r²SCAN run on orthorhombic BaNi2P2 (space group Fddd, no. 70) finished: plasma frequency = 3.33 eV, rms Fermi velocity = 3.68 ×10⁵ m/s, resistivity times mean free path = 17.6 ×10⁻¹⁶ Ω m², lowest plasma frequency = 3.00 eV, highest plasma frequency = 3.59 eV, resistivity times mean free path along best axis = 13.2 ×10⁻¹⁶ Ω m²
r²SCAN run on orthorhombic BaC8 (space group Fddd, no. 70) finished: plasma frequency = 4.44 eV, rms Fermi velocity = 7.01 ×10⁵ m/s, resistivity times mean free path = 19.0 ×10⁻¹⁶ Ω m², lowest plasma frequency = 1.44 eV, highest plasma frequency = 5.35 eV, resistivity times mean free path along best axis = 13.4 ×10⁻¹⁶ Ω m²